r2SCAN+D3(BJ) gives As₃C₂Cu (Cmcm) a conventional cell volume of 373.7 Å³ and a number of formula units Z of 4.

r²SCAN gives Hf3Rh2In3 (P-62m) a conventional cell volume (8 atoms) of 156.7 Å³ and a volume per atom of 19.59 Å³.

GGA-PBE predicts that Li2IrAl (Fm-3m) has a conventional cell volume (Z = 4) of 203.4 Å³.

GGA-PBE gives CdHg₄Te₅ (I4̄m2) a conventional cell volume of 738.8 Å³, a number of formula units Z of 2 and a volume per atom of 36.94 Å³.

r²SCAN gives OPbZr₃ (Cmcm) a conventional cell volume of 373.2 Å³ and a number of formula units Z of 4.

GGA-PBEsol predicts that RbTaO3 (R-3) has a conventional cell volume (hexagonal axes) of 482.9 Å³ and a number of atoms in the cell of 30.

r²SCAN predicts that Li₆O₄ (C2) has a conventional cell volume of 332.4 Å³, a number of atoms in the cell of 40 and a volume per atom of 8.310 Å³.

r²SCAN gives Ba2NiAgZn6 (Fm-3m) a conventional cell volume (40 atoms) of 911.6 Å³.

r²SCAN predicts that Ag₂PdY₃ (C2/m) has a conventional cell volume (12 atoms) of 275.6 Å³ and a volume per atom of 22.97 Å³.

r2SCAN+rVV10 predicts that Am2(C2O4)3·6H2O (P-1) has a conventional cell volume (38 atoms) of 380.0 Å³.

GGA-PBE gives C₃PbSi₂ (I4̄m2) a conventional cell volume of 154.1 Å³, a number of atoms in the cell of 12 and a volume per atom of 12.84 Å³.

r²SCAN gives B7P2As3Sb2 (R3m) a conventional cell volume (hexagonal axes, 42 atoms) of 602.0 Å³.